DFT results

Compound & Theory & Remark & Result \\
\hline
film of iridium(111) on cubic cadmium sulfide (111)A & r2SCAN+rVV10 & this method failed a lab check: work of separation & interfacial work of separation 2.04 J/m² \\
film of tetragonal molybdenum dioxide (001) on calcium hydride bromide (001), fit 2 & r2SCAN+rVV10 & this method failed a lab check: work of separation & interfacial work of separation 0.306 J/m² \\
orthorhombic perovskite-type yttrium orthoaluminate (001)–niobium(110) interface & r2SCAN+rVV10 & this method failed a lab check: a work of adhesion's change between two substrates & interfacial work of separation 2.05 J/m²; work of adhesion (lesser of the work of separation and twice the metal surface energy) 2.05 J/m²; equilibrium contact angle 99.9 deg \\
rock salt-type niobium carbide (110)–copper(001) interface & r2SCAN+rVV10 & - & interfacial work of separation 3.41 J/m²; work of adhesion (lesser of the work of separation and twice the metal surface energy) 3.41 J/m²; equilibrium contact angle 46 deg; interfacial separation 1.84 angstrom \\
ζ-Fe2N-type ditungsten carbide (101)–tin(100) interface & r2SCAN+rVV10 & - & interfacial work of separation 2.42 J/m²; work of adhesion (lesser of the work of separation and twice the metal surface energy) 1.19 J/m²; equilibrium contact angle 0 deg; interfacial separation 1.92 angstrom \\
film of SrZrN$_{2}$(10$\bar{1}$4) on CuPN$_{2}$(110) & r2SCAN+rVV10 & - & interfacial work of separation 1.89 J/m²; shortest interfacial contact distance 1.58 angstrom \\
film of lead iodide (0001) [4H polytype] on arsenic telluride (001) & r2SCAN+rVV10 & - & interfacial work of separation 0.216 J/m²; shortest interfacial contact distance 3.66 angstrom; dipole potential step across the interface -0.114 eV \\
film of indium niobate (110) on cubic germanium telluride (110) & r2SCAN+rVV10 & - & interfacial work of separation 0.599 J/m²; shortest interfacial contact distance 1.87 angstrom; dipole potential step across the interface -0.236 eV \\
Pm-3m PaIr3(110) on P6/mmm NbAu2(11-20) & r2SCAN+rVV10 & - & interfacial work of separation 4.54 J/m²; shortest interfacial contact distance 2.64 angstrom; V$_{CPD}$ -0.54 eV \\
hafnium oxide (111) (baddeleyite type)–chromium(110) interface & r2SCAN+rVV10 & this method failed a lab check: a work of adhesion's change between two substrates & interfacial work of separation 1.84 J/m²; work of adhesion (lesser of the work of separation and twice the metal surface energy) 1.84 J/m²; equilibrium contact angle 114 deg \\
film of HgCdTe$_{2}$(001) [zincblende (100)] on Bi$_{2}$OS$_{2}$(001) & r2SCAN+rVV10 & - & interfacial work of separation 0.310 J/m²; shortest interfacial contact distance 3.07 angstrom; dipole potential step across the interface 0.152 eV \\
film of silicon(110) on CdZnTe$_{2}$(100) [zincblende (110)] & r2SCAN+rVV10 & - & interfacial work of separation 1.29 J/m²; shortest interfacial contact distance 2.33 angstrom; dipole potential step across the interface 0.61 eV \\